Calculated properties

formula; space group; functional; remark; result
tetragonal Sn₂CuMgAs₄; I4̄; r2SCAN+rVV10; -; "plasma energy ħω_p 3.14 eV; RMS Fermi velocity 4.82 ×10⁵ m/s; ρ0 × λ 25.1 ×10⁻¹⁶ Ω m²; minimum unscreened plasma frequency 3.05 eV; ωp,max 3.19 eV; figure of merit ρλ along the optimal transport axis 24.4 ×10⁻¹⁶ Ω m²"
triclinic AgPS₄; P1̄; r2SCAN+rVV10; -; "11 component of the elastic stiffness tensor in Voigt notation 23.0 GPa; 12 component of the elastic stiffness tensor in Voigt notation 11.3 GPa; 13 component of the elastic stiffness tensor in Voigt notation 12.8 GPa; 22 component of the elastic stiffness tensor in Voigt notation 32.8 GPa; 23 component of the elastic stiffness tensor in Voigt notation 19.0 GPa; 33 component of the elastic stiffness tensor in Voigt notation 29.1 GPa"
tetragonal Ni₄LaCaGe₄; P4/mmm; r²SCAN; -; "average Bader charge of Ca 1.42 e; average Bader charge of La 1.54 e; average Bader charge of Ni -0.31 e; average Bader charge of Ge -0.43 e"
NbP(001) [I4₁md] contact on Cu₃NbS₄(100) [P4̄3m]; -; r2SCAN+rVV10 with HSE06 band edges; this method failed a lab check: a barrier's change between two metals on one substrate; "electron barrier height 1.10 eV; hole barrier height 1.48 eV"